Bi2Se4Sn in R-3m, no. 166; r2SCAN+rVV10; C_V at 50 K: 95.2 J/(mol K); C_V at 100 K: 145.6 J/(mol K); C_V at 200 K: 166.6 J/(mol K); C_V at 298 K: 170.8 J/(mol K); C_V at 600 K: 173.6 J/(mol K); C_V at 1000 K: 174.3 J/(mol K)
AlCMoY in C2/c, no. 15; PET-MAD, harmonic, at constant volume, on a structure that the potential relaxed and DFT didn't; constant-volume heat capacity C_V at 298 K (MLIP, harmonic approximation): 85.6 J/(mol K)
BaLa2O5Zn in I4/mcm, no. 140; DFT-r2SCAN; lattice vibrational entropy at 50 K: 22.5 J/(mol K); lattice vibrational entropy at 100 K: 76.5 J/(mol K); lattice vibrational entropy at 200 K: 175.5 J/(mol K); lattice vibrational entropy at 298 K: 248.4 J/(mol K); lattice vibrational entropy at 600 K: 393.3 J/(mol K); lattice vibrational entropy at 1000 K: 505.8 J/(mol K)
MnFe3Ni in R3m; PBEsol+DMFT; γ_el: 35.625 mJ/(mol K²)
Cu3PdPt in Imm2, no. 44; PBEsol+DMFT; γ_el: 4.860 mJ/(mol K²)
AgAuBaGe2 in I-4m2, no. 119; DFT-r2SCAN; energy above the convex hull: 26 meV per atom; crystal binding energy relative to isolated atoms: 3.67 eV atom⁻¹; DOS at the Fermi level: 0.34 per eV per atom; γ_bare: 4.05 mJ/(mol K²); crystallographic density D_x: 8.54 g/cm3; formation energy with SOC: -0.451 eV atom⁻¹
CuSi2Y in Cmcm, no. 63; DFT-r2SCAN; energy above the convex hull: 38 meV per atom; crystal binding energy relative to isolated atoms: 4.96 eV atom⁻¹; DOS at the Fermi level: 0.20 per eV per atom; γ_bare: 1.88 mJ/(mol K²); crystallographic density D_x: 5.15 g/cm3
AgPdSn4 (101) in P4/mmm, no. 123, 11.4 Å film; PBEsol+DMFT; γ_el: 5.934 mJ/(mol K²)
AsTe2Zr2 in R-3m, no. 166; r2SCAN+rVV10; energy above the convex hull: 0.0 meV per atom; crystal binding energy relative to isolated atoms: 5.20 eV atom⁻¹; DOS at the Fermi level: 0.34 per eV per atom; γ_bare: 4.00 mJ/(mol K²); crystallographic density D_x: 6.50 g/cm3; formation energy with SOC: -1.191 eV atom⁻¹
Al2SnTi5 in I4/mcm, no. 140; DFT-r2SCAN; energy above the convex hull: 74 meV per atom; crystal binding energy relative to isolated atoms: 4.55 eV atom⁻¹; DOS at the Fermi level: 0.77 per eV per atom; γ_bare: 14.48 mJ/(mol K²); crystallographic density D_x: 4.87 g/cm3; formation energy with SOC: -0.320 eV atom⁻¹
AuNb2Pt in P4/mmm, no. 123; DFT-r2SCAN; energy above the convex hull: 51 meV per atom; crystal binding energy relative to isolated atoms: 5.89 eV atom⁻¹; DOS at the Fermi level: 0.65 per eV per atom; γ_bare: 6.16 mJ/(mol K²); crystallographic density D_x: 14.36 g/cm3; formation energy with SOC: -0.417 eV atom⁻¹
V2Te3 in P-1; DFT-r2SCAN; energy above the convex hull: 4 meV per atom; crystal binding energy relative to isolated atoms: 3.81 eV atom⁻¹; DOS at the Fermi level: 0.26 per eV per atom; γ_bare: 3.05 mJ/(mol K²); crystallographic density D_x: 6.37 g/cm3; formation energy with SOC: -0.569 eV atom⁻¹
Ca2Al2O5 in Ima2; DFT-r2SCAN; density at 300 K: 3.45 g/cm3; B_static: 155 GPa; bulk modulus (0 K): 150 GPa; bulk modulus (300 K): 147 GPa; constant-pressure heat capacity at 300 K: 166.5 J/(mol K); heat capacity per unit mass at 300 K: 0.778 J g⁻¹ K⁻¹ [experiment: density 3480 kg/m³ (orthorhombic, prepared at 2500 MPa, X-ray density)]
K3BiO4 in P-1; DFT-r2SCAN; lattice vibrational entropy at 50 K: 27.2 J/(mol K); lattice vibrational entropy at 100 K: 82.4 J/(mol K); lattice vibrational entropy at 200 K: 173.6 J/(mol K); lattice vibrational entropy at 298 K: 239.2 J/(mol K); lattice vibrational entropy at 600 K: 368.0 J/(mol K); lattice vibrational entropy at 1000 K: 467.2 J/(mol K)
AgAuPdY in F222, no. 22; PBEsol+DMFT; γ_el: 4.000 mJ/(mol K²)
HfZrTiPd4As4 in Pm; DFT-r2SCAN; energy above the convex hull: 17 meV per atom; crystal binding energy relative to isolated atoms: 4.89 eV atom⁻¹; DOS at the Fermi level: 0.14 per eV per atom; γ_bare: 3.5 mJ/(mol K²); crystallographic density D_x: 8.92 g/cm3; formation energy with SOC: -0.834 eV atom⁻¹